{"formula": "KLaZn2Sb2O", "sg": "P4/nmm", "xc": "r2SCAN+rVV10", "magnetic moment per formula unit [μB]": 0.00}
{"formula": "ScTiN", "sg": "R-3m, no. 166", "xc": "GGA-PBEsol", "remark": "the magnetic order is undecided", "magnetic moment per formula unit [μB]": 0.19}
{"formula": "Ni2Al2Si", "sg": "P3m1, no. 156", "xc": "r²SCAN", "magnetic moment per formula unit [μB]": 0.00}
{"formula": "CsReO2F4", "sg": "Cm, no. 8", "xc": "r2SCAN+rVV10", "magnetic moment per formula unit [μB]": 0.00}
{"formula": "CrIr3", "sg": "Pm-3m", "xc": "vdW-DF2", "magnetic moment per formula unit [μB]": 1.34}
{"formula": "Hf2O(PO4)2", "sg": "Cmce", "xc": "r²SCAN", "magnetic moment per formula unit [μB]": 0.00}
{"formula": "CaZnCo2F8", "sg": "Cmmm, no. 65", "xc": "r2SCAN+U", "magnetic moment per formula unit [μB]": 0.00}
{"formula": "Rh3NiPt3", "sg": "Cmcm, no. 63", "xc": "GGA-PBEsol", "remark": "another spin order may be lower", "magnetic moment per formula unit [μB]": 1.29}
{"formula": "PbCuBS3", "sg": "C2/m, no. 12", "xc": "r²SCAN", "magnetic moment per formula unit [μB]": 0.00}
{"formula": "Sc4Si3", "sg": "I-43d, no. 220", "xc": "r²SCAN", "magnetic moment per formula unit [μB]": 0.00}
{"formula": "In8BiP7", "sg": "F-43m", "xc": "r2SCAN+rVV10", "magnetic moment per formula unit [μB]": 0.00}
{"formula": "Sc2Ti6N7", "sg": "P4_332, no. 212", "xc": "r²SCAN", "magnetic moment per formula unit [μB]": 0.00}
{"formula": "KRh14Te2", "sg": "P4/mmm, no. 123", "xc": "r2SCAN+rVV10", "magnetic moment per formula unit [μB]": 0.00}
{"formula": "Y24Cu7MoO48", "sg": "P1, no. 1", "xc": "r2SCAN+U", "remark": "the magnetic order is undecided", "magnetic moment per formula unit [μB]": 3.00}
{"formula": "FePtNi2", "sg": "Pm", "xc": "GGA-PBEsol", "remark": "another spin order may be lower", "magnetic moment per formula unit [μB]": 4.32}
{"formula": "Li3CaF5", "sg": "Immm", "xc": "r²SCAN", "magnetic moment per formula unit [μB]": 0.00}
{"formula": "KVTeO6", "sg": "Pnma, no. 62", "xc": "r2SCAN+rVV10", "magnetic moment per formula unit [μB]": 0.00}
{"formula": "AlZr3S6", "sg": "P321, no. 150", "xc": "r2SCAN+rVV10", "magnetic moment per formula unit [μB]": 0.00}
{"formula": "Ag3Co3Sn2", "sg": "R-3m, no. 166", "xc": "GGA-PBEsol", "remark": "another spin order may be lower", "magnetic moment per formula unit [μB]": 3.21}
{"formula": "SiSeS", "sg": "I2_12_12_1, no. 24", "xc": "r2SCAN+rVV10", "magnetic moment per formula unit [μB]": 0.00}
{"formula": "Sc2Zr2C2NHF", "sg": "R3m, no. 160", "xc": "r²SCAN", "magnetic moment per formula unit [μB]": 0.00}
{"formula": "MgInSbTe", "sg": "P42/m", "xc": "r2SCAN+rVV10", "magnetic moment per formula unit [μB]": 0.00}
{"formula": "HfTaRu2O8", "sg": "C2/m, no. 12", "xc": "GGA-PBEsol", "remark": "another spin order may be lower", "magnetic moment per formula unit [μB]": 1.23}
{"formula": "In6MoO12", "sg": "R-3, no. 148", "xc": "r²SCAN", "magnetic moment per formula unit [μB]": 0.00}
{"formula": "LiMnF3", "sg": "Pm-3m, no. 221", "xc": "WC", "magnetic moment per formula unit [μB]": 0.00}
{"formula": "CaBiReO6", "sg": "P-421m", "xc": "r²SCAN", "magnetic moment per formula unit [μB]": 0.00}
{"formula": "YTiSi", "sg": "F-43m, no. 216", "xc": "r²SCAN", "magnetic moment per formula unit [μB]": 0.00}
{"formula": "CaPtSi3", "sg": "I4mm, no. 107", "xc": "r²SCAN", "magnetic moment per formula unit [μB]": 0.00}
{"formula": "KPb2", "sg": "Imma, no. 74", "xc": "r²SCAN", "magnetic moment per formula unit [μB]": 0.00}
{"formula": "NiCo2Pt", "sg": "P3m1, no. 156", "xc": "TM", "remark": "another spin order may be lower", "magnetic moment per formula unit [μB]": 4.47}
{"formula": "RuBi2AlO6", "sg": "R-3", "xc": "GGA-PBEsol", "remark": "another spin order may be lower", "magnetic moment per formula unit [μB]": 1.00}
{"formula": "LaSmSiO5", "sg": "P-1, no. 2", "xc": "r²SCAN", "remark": "4f moments left out", "magnetic moment per formula unit [μB]": 0.00}